Calculated properties

We ran r²SCAN with spin–orbit coupling on orthorhombic Ti3V2Ga3 (space group Immm) and found that its orbital moments (spins along c, V) is -0.016 μB and its orbital moments (spins along a, V) is -0.017 μB.